NbZnCd2 intermetallic (P4/mmm) by DFT (PBEsol) => conventional cell volume 70.19 Å³, number of atoms in the cell 4
HfAuAg intermetallic (P4/mmm) by DFT (PBEsol) => conventional cell volume 107.6 Å³, number of formula units Z 2, volume per atom 17.93 Å³